Simulation summary

Within r²SCAN+rVV10, CsIn₂Br₃ (Pmc2₁, No. 26) is found to have a conventional cell volume of 433.6 Å³ and a number of formula units Z of 2.
SbAlPAs (P3m1, No. 156) was studied in PBE+D3, where its conventional cell volume (4 atoms) equals 109.0 Å³ and its volume per atom equals 27.25 Å³.
Zr₃B₄ (Immm, No. 71) was studied in r2SCAN, where its conventional cell volume (Z = 2) equals 169.8 Å³.
Within Stillinger-Weber (force field), CdHgS₂ (Cmmm, No. 65) is found to have a conventional cell volume (16 atoms) of 435.4 Å³.
ScCoGe (Pnma, No. 62) was studied in PBEsol, where its conventional cell volume (Z = 4) equals 178.2 Å³ and its volume per atom equals 14.85 Å³.
GeSi₇ (Pm, No. 6) was studied in PET-OMat-S (machine-learned potential), where its conventional cell volume equals 166.1 Å³ and its number of formula units Z equals 1.
NbRhCu (I4mm, No. 107) was studied in r2SCAN, where its conventional cell volume equals 87.86 Å³ and its number of atoms in the cell equals 6.
Within PBE, CsGdCdTe₃ (Cmcm, No. 63) is found to have a conventional cell volume (24 atoms) of 952.3 Å³.
PbSiS₄ (I4̄, No. 82) was studied in LDA (remark: doubtful: it relaxed to a cell whose proportions differ from the given one's by over 8%), where its conventional cell volume (Z = 2) equals 282.7 Å³.
Within rigid-ion Morse (force field), Ca₂ZrTiO₆ (P4/mmm, No. 123) is found to have a conventional cell volume of 128.4 Å³, a number of formula units Z of 1 and a volume per atom of 12.84 Å³.
BaTeF6 (C2/m) was studied in PBEsol, where its conventional cell volume equals 410.3 Å³ and its number of formula units Z equals 2.
Within vdW-DF2, palladium(II) selenide (P4₂/mbc, No. 135) is found to have a conventional cell volume (Z = 24) of 1095 Å³.
CaIn₂Si₂ (P4mm, No. 99) was studied in PBEsol, where its conventional cell volume (Z = 1) equals 135.3 Å³ and its volume per atom equals 27.06 Å³.
ScAgZnAl (F-43m) was studied in HSE06, where its conventional cell volume equals 275.2 Å³ and its number of atoms in the cell equals 16.
NaBaYWO₆ (F4̄3m, No. 216) was studied in r2SCAN, where its conventional cell volume (Z = 4) equals 571.4 Å³.
CaMgGe (Pnma, No. 62) was studied in PBEsol, where its conventional cell volume equals 272.6 Å³ and its number of formula units Z equals 4.
Within MACE-MPA-0 (machine-learned potential), AlB₃As₄ (R3m, No. 160) is found to have a conventional cell volume (hexagonal axes) of 379.4 Å³ and a number of formula units Z of 3.
Pt3AgSn6 (I4/mmm) was studied in r2SCAN, where its conventional cell volume equals 867.2 Å³ and its number of atoms in the cell equals 40.
Al₄As₃P (P4̄3m, No. 215) was studied in GFN1-xTB (tight binding), where its conventional cell volume (8 atoms) equals 172.3 Å³.
Within PET-MAD-S 1.6 (machine-learned potential), Mo₃C₂ (P6₃/mmc, No. 194) is found to have a conventional cell volume (10 atoms) of 122.1 Å³.
Within r²SCAN+rVV10, CaHgCl₄ (Pc, No. 7) is found to have a conventional cell volume (12 atoms) of 303.5 Å³.
Within r2SCAN, ZrZn₅ (P6/mmm, No. 191) is found to have a conventional cell volume of 92.22 Å³ and a number of atoms in the cell of 6.
lutetium monosilicide (P2₁/m, No. 11) was studied in r2SCAN, where its conventional cell volume (4 atoms) equals 79.33 Å³.
Within r2SCAN, Cu₂InO₄ (I4₁/a, No. 88) is found to have a conventional cell volume (Z = 4) of 288.7 Å³ and a volume per atom of 10.31 Å³.